Simulation summary

* CrPd4Au3 (space group I4/mmm, #139): LDA (remark: another spin order may be lower) net magnetic moment 3.28 μB per formula unit
* BeAl2Se4 (space group Fd-3m): r²SCAN+rVV10 net magnetic moment 0.00 μB per formula unit
* Ca2Co3Ag (space group R-3m, #166): PBEsol (remark: another spin order may be lower) net magnetic moment 3.47 μB per formula unit
* Li3BiMg2O6 (space group C2/m, #12): r²SCAN+rVV10 net magnetic moment 0.00 μB per formula unit
* molybdenum(IV) telluride (space group Pa-3, #205): rev-vdW-DF2 (remark: another spin order may be lower) net magnetic moment 2.00 μB per formula unit
* Ce3Ga11 (space group Immm, #71): PBE net magnetic moment 2.62 μB per formula unit
* Mn2Zr5O12 (space group P-1, #2): r²SCAN+U net magnetic moment 0.00 μB per formula unit
* Zr3Mn3Sn2 (space group P-6m2): PBEsol (remark: another spin order may be lower) net magnetic moment 9.50 μB per formula unit
* lead disulfide (space group I4/mcm, #140): r²SCAN+rVV10 net magnetic moment 0.00 μB per formula unit
* CaRh2O4 (space group Pnma, #62): r²SCAN+rVV10 net magnetic moment 0.00 μB per formula unit
* Y4Co4InGa (space group C2, #5): HSE06 (remark: another spin order may be lower) net magnetic moment 5.72 μB per formula unit
* iron(II) chromite (space group I41/amd, #141): r²SCAN+U net magnetic moment 2.00 μB per formula unit
* niobium triselenide (space group P21/m, #11): r²SCAN+rVV10 net magnetic moment 0.00 μB per formula unit
* Ba2Mg3SiAs2 (space group P63/mmc, #194): r²SCAN+rVV10 net magnetic moment 0.00 μB per formula unit
* Pb2FeNbO6 (space group R3, #146): r²SCAN+U net magnetic moment 0.00 μB per formula unit
* Ir2PtMn (space group Pmmm, #47): HSE06 net magnetic moment 0.00 μB per formula unit
* FeRhPt4 (space group Amm2, #38): r2SCAN (remark: another spin order may be lower) net magnetic moment 6.15 μB per formula unit
* Ruddlesden-Popper caesium tetrachlorocadmate: r²SCAN+rVV10 net magnetic moment 0.00 μB per formula unit
* WGa2 (space group Cmcm, #63): r2SCAN net magnetic moment 0.00 μB per formula unit
* AuIn (space group P63/mmc, #194): r2SCAN net magnetic moment 0.00 μB per formula unit
* La2Mg (space group I4/mmm): r2SCAN net magnetic moment 0.8 μB per formula unit
* vacancy-ordered double perovskite rubidium hexabromotitanate(IV): r2SCAN net magnetic moment 0.00 μB per formula unit
* BiSc3S6 (space group R3, #146): r2SCAN net magnetic moment 0.00 μB per formula unit
* MoNi7 (space group P-6m2): r2SCAN net magnetic moment 0.00 μB per formula unit
* BaNi2Ir (space group R-3m, #166): r2SCAN net magnetic moment 0.81 μB per formula unit
* FeSi4P4 (space group P1, #1): r²SCAN+rVV10 net magnetic moment 0.00 μB per formula unit
* MnPtPdNi (space group Pmmm, #47): LDA net magnetic moment 4.21 μB per formula unit
* Ti3Cu4 (space group I4/mmm): r2SCAN (remark: the magnetic order is undecided) net magnetic moment 0.00 μB per formula unit
* SrCo7F16 (space group P1, #1): r²SCAN+U (remark: the magnetic order is undecided) net magnetic moment 3.00 μB per formula unit
* ScMnNiGe2 (space group I-4m2, #119): r2SCAN net magnetic moment 0.00 μB per formula unit
* Li2ZnGe (space group P63/mmc, #194): r²SCAN+rVV10 net magnetic moment 0.00 μB per formula unit
* CuGa2AsSe2 (space group I-4m2, #119): HSE06+D3 net magnetic moment 0.00 μB per formula unit